First-principles data

* MgBe2Te3 (Cmc21): a search for surface states (r2SCAN+rVV10) (remark: may differ on a face or cut of like energy) calculated part of the gap that surface states fill 0.17 eV, calculated reach of filled surface states into the gap 0.00 eV, calculated reach of empty surface states into the gap 0.17 eV